DFT-PBEsol gives Co6PdGaN2 in P4/mmm a cell volume of 102.5 Å³, a number of formula units Z of 1 and a volume per atom of 10.25 Å³.

MACE-MPA-0 (machine-learned potential) predicts that NbHf2N3 in I4/mmm, tetragonal has a cell volume (12 atoms) of 138.0 Å³.

SevenNet-l3i5 (machine-learned potential) gives Sn3InNi2 in Pn-3m, cubic a cell volume V of 246.2 Å³ and a number of formula units Z of 2.

DFT (r2SCAN) gives La2Ba3Sb4 in P6_3/mcm, hexagonal a unit cell volume (18 atoms) of 668.3 Å³ and a volume per atom of 37.13 Å³.

hybrid DFT (HSE06) gives LiInSSe in I212121 a conventional cell volume of 391.7 Å³, a number of formula units Z of 4 and a volume per atom of 24.48 Å³.

DFT (r2SCAN) predicts that Zn4TeS3 in R3m, rhombohedral has a cell volume V (hexagonal axes) of 520.3 Å³, a number of formula units Z of 3 and a volume per atom of 21.68 Å³.

r2SCAN+rVV10 predicts that AlCuP2Se6 in P-31c, trigonal has a volume of the unit cell of 445.2 Å³ and a number of formula units Z of 2.

MACE-MPA-0 (machine-learned potential) predicts that Hg2Pb2STe3 in R3m, rhombohedral has a conventional cell volume (hexagonal axes) of 946.9 Å³ and a number of formula units Z of 3.

DFT-PBEsol gives Pt4VMnMo2 in Cmmm, orthorhombic a unit cell volume of 228.7 Å³, a number of atoms in the cell of 16 and a volume per atom of 14.29 Å³.

BEEF-vdW gives TiAs2O6ClF in P3, trigonal a conventional cell volume of 195.5 Å³ and a number of atoms in the cell of 11.

DFT-PBE gives rock-salt LaSe in Fm-3m, cubic a unit-cell volume (8 atoms) of 227.6 Å³.

DFT (r2SCAN) predicts that Lu3S4 in I4/mmm has a cell volume of 305.3 Å³ and a number of formula units Z of 2.

r2SCAN+U gives MnSrF6 in R-3, rhombohedral a unit cell volume (hexagonal axes, Z = 3) of 348.2 Å³.

DFT (LDA) predicts that Sn3Pb3SeS5 in Cm, monoclinic has a unit cell volume of 606.9 Å³, a number of formula units Z of 2 and a volume per atom of 25.29 Å³.

DFT-PBEsol gives Sb2S2Te in I4/mmm, tetragonal a unit cell volume of 245.9 Å³, a number of atoms in the cell of 10 and a volume per atom of 24.59 Å³.

vdW-DF2 predicts that LiO in Immm, orthorhombic has a volume of the conventional unit cell (8 atoms) of 71.74 Å³.

DFT (r2SCAN) gives PdCs2O2 in Immm, orthorhombic a volume of the conventional unit cell of 204.6 Å³ and a number of atoms in the cell of 10.

DFT (r2SCAN) gives LiSrF3 in Pm-3m a volume of the unit cell of 55.50 Å³, a number of formula units Z of 1 and a volume per atom of 11.10 Å³.

PBE+D3(BJ) predicts that Al4AsSb3 in P-43m, cubic has a volume of the unit cell of 219.8 Å³ and a number of formula units Z of 1.

r2SCAN+rVV10 predicts that MgAs2O6 in P4_2/mnm, tetragonal has a volume of the unit cell (18 atoms) of 167.6 Å³.

DFT-PBEsol gives ZnNd2BaO5 in I4/mcm, tetragonal a unit cell volume of 518.8 Å³ and a number of atoms in the cell of 36.

DFT-PBEsol predicts that RuScCa2O6 in C2/m, monoclinic has a unit cell volume (Z = 2) of 235.6 Å³.

rev-vdW-DF2 gives PdGeI6 in R3 a conventional cell volume (hexagonal axes, Z = 3) of 829.2 Å³.

MACE-MPA-0 (machine-learned potential) gives BaCaPd2Si2 in P4mm a cell volume of 141.2 Å³, a number of atoms in the cell of 6 and a volume per atom of 23.53 Å³.